Simulation summary

| crystal | symmetry | theory | result |
|---|---|---|---|
| SnZrHfTe6 | P3m1 | rVV10 | unit cell volume (Z = 1) 290.8 Å³ |
| Ge3Si2C | I-4m2 | DFT (PBEsol) | unit-cell volume 214.7 Å³; number of formula units Z 2 |
| Pt2Li3F | R-3m | r2SCAN+rVV10 | unit cell volume (hexagonal axes, Z = 3) 209.0 Å³ |
| AgIr7 | P4/mmm | DFT (r2SCAN) | volume of the unit cell (Z = 1) 116.6 Å³ |
| Ir2GaGe2 | P-4c2 | DFT (r2SCAN) | conventional cell volume 315.8 Å³; number of formula units Z 4; volume per atom 15.79 Å³ |
| Ag3LiSc4 | P4/mmm | PET-OMAD-S (machine-learned potential) | unit cell volume 155.8 Å³; number of atoms in the cell 8; volume per atom 19.48 Å³ |
| VTa3C4 | Pm-3m | BEEF-vdW | unit-cell volume 86.33 Å³; number of formula units Z 1; volume per atom 10.79 Å³ |
| BaFe2P2 | I4/mmm | PET-OMAD-S (machine-learned potential) | cell volume (10 atoms) 172.6 Å³; volume per atom 17.26 Å³ |